First-principles data

r²SCAN+rVV10 run on Li1 Nd1 S2 [R-3m, #166] (remark: 4f moments left out) finished: net magnetic moment = 0.00 μB per formula unit
r²SCAN+rVV10 run on cadmium pyroborate [P-1, #2] finished: net magnetic moment = 0.00 μB per formula unit
PBE run on L21 Co2ZnGe finished: net magnetic moment = 0.00 μB per formula unit
revPBE run on iron monosilicide [F-43m, #216] (remark: another spin order may be lower) finished: net magnetic moment = 0.97 μB per formula unit
r2SCAN run on Ta2Co [I4/mcm] finished: net magnetic moment = 0.00 μB per formula unit
r²SCAN+rVV10 run on β-CsBiS2 finished: net magnetic moment = 0.00 μB per formula unit
PBE run on MgV4O8 [F-43m] (remark: another spin order may be lower) finished: net magnetic moment = 5.79 μB per formula unit
r2SCAN run on cobalt digermanide [Cmce, #64] finished: net magnetic moment = 0.00 μB per formula unit
PBEsol run on Cr1 N4 Th2 [I4/mmm, #139] finished: net magnetic moment = 0.00 μB per formula unit
v2-sregTM run on CeZn2Al2 [I4/mmm] (remark: other calculations of this phase find no net moment) finished: net magnetic moment = 0.83 μB per formula unit
r²SCAN+rVV10 run on Ge3 S5 [P21/c, #14] finished: net magnetic moment = 0.00 μB per formula unit
r²SCAN+U run on Bi1 Fe1 O6 Sr2 [P21/c, #14] finished: net magnetic moment = 0.00 μB per formula unit
r²SCAN+rVV10 run on Ba2 P2 Th1 [R-3m, #166] finished: net magnetic moment = 0.00 μB per formula unit
r²SCAN+rVV10 run on Zn4Sb2Te3 [P-4m2] finished: net magnetic moment = 0.00 μB per formula unit
r2SCAN run on Bi1 Ce1 Hf10 O24 [P1, #1] finished: net magnetic moment = 0.00 μB per formula unit
LDA (VWN) run on Ti2CoSi [F-43m] (remark: another spin order may be lower) finished: net magnetic moment = 2.99 μB per formula unit